Task: estimate the HSE06+D3 result for AsCl5 (space group C2/m) (at 1.5 GPa).
Answer: longest distance from As to its first shell of neighbours 2.251 Å and change in volume -11.46 %